{"formula": "sulphuric acid (H₂SO₄)", "sg": "#15", "xc": "r²SCAN+rVV10", "calculated direct band gap [eV]": 7.32}